Computed values

Cd4Se3S (P-43m) by r2SCAN+rVV10 => calculated smallest direct band-gap energy Eg,dir 1.11 eV
Fe3Rh4Ir2 (C2/m) by DFT-r2SCAN => D_calc 13.2 g/cm^3
monoclinic VF3 (vanadium trifluoride) (C2/c) by r2SCAN+U => mean V Bader volume 7.8 Å³, mean F Bader volume 14.2 Å³
monoclinic LiMn(SO4)(OH) (lithium manganese hydroxysulfate) (P21/c) by r2SCAN + spin-orbit coupling => magnetocrystalline anisotropy coefficient 0.037 MJ/m³, magnetic anisotropy ΔE 0.022 meV per magnetic atom
ZnInSiAs3 (Cm) by r2SCAN+rVV10 => net spin moment 0.00 Bohr magnetons per atom
hexagonal La-Ni-Rh-Sn compound La3Ni2RhSn3 (P-62m) by DFT-r2SCAN => ħω_p (intraband, unscreened) 2.65 eV, minimum unscreened plasma energy over polarizations 2.29 eV, lowest plasmon energy ħω_pl 13.71 eV, solar absorptance of an opaque sample 48 %, VLT (10 nm film) 20 %, width of the hyperbolic region 0.00 eV
chalcopyrite cadmium silicon diarsenide by a fit to the RPA's screening (on r2SCAN's bands) => screening wavenumber 1.20 Å⁻¹
cubic Ga4BiAs3 (gallium bismuth arsenide) (P-43m) by r2SCAN with spin-orbit coupling => E_inv (r2SCAN, negative for inverted bands) -0.29 eV